Simulation summary

Q: What does strained cells' levels (r2SCAN, without spin-orbit coupling) give for HgAl2GeSb4 (I-42m) (temperature: 600, bands: hse06, carriers: electrons, doping: 19)?
A: The deformation potential constant E1 for electrons is 3.6 eV.

Task: estimate the mBEEF result for TaMoRu2Ni2Si6 (Cm).
Answer: electronic density of states near the Fermi level (within about 0.4 eV) 0.378 states/eV per atom

Task: estimate the PBEsol result for NiAg (R-3m).
Answer: lowest optical phonon frequency at Γ (imaginary shown as negative) 61.28 cm-1

Q: What does r2SCAN give for Fe3Co7(510) (C2/m)?
A: The work function is 4.85 eV.

Task: estimate the PBEsol result for Sc3C4 (I4/m).
Answer: magnetic moment 0.00 Bohr magnetons per atom

Q: What does r2SCAN give for MgPd2Cu (Fm-3m)?
A: The volume per atom is 14.2 Å³/atom.

Q: What does r2SCAN+rVV10 give for InP (100) on InGaAs2 (001) [zincblende (100)], lattice match 4?
A: The shortest interatomic distance across the interface is 2.41 Å.

Q: What does r2SCAN+rVV10 give for BiSeI (Pnma)?
A: The average volume of bismuth atoms by Bader partitioning is 25.5 Å^3, the average volume of selenium atoms by Bader partitioning is 30.5 Å^3 and the average volume of iodine atoms by Bader partitioning is 43.1 Å^3.

Q: What does HSE06 give for CaSc2Pd2(100) (P4/mbm) (film thickness 11.7 Å) (remark: doubtful)?
A: The electronic density of states near the Fermi level (within about 0.2 eV) is 0.628 states/eV per atom.

Q: What does r2SCAN give for La7Sn3 (C2/m)?
A: The resistivity–mean free path product along the worst axis is 37.5 ×10⁻¹⁶ Ω m².

Q: What does PBEsol+DMFT give for an atomically thin sheet of MnNb2S6 (C2/m) (layer count 2) (remark: not the ground state)?
A: The largest local d moment surviving at long times in the paramagnet is 3.200 μB and the max. d-shell μ_inst is 3.413 μB.

Q: What does r2SCAN+rVV10 give for Cs2Li2PuS4 (C2/m)?
A: The n(Cs 5p) per atom summed over filled states is 5.9, the band center ε_5p − E_VBM of occupied Cs states is -8.16 eV, the n(Pu 6d) per atom summed over filled states is 2.4, the n(Pu 5f) per atom summed over filled states is 5.0, the band center ε_5f − E_VBM of occupied Pu states is -1.20 eV and the n(S 3p) per atom summed over filled states is 4.9.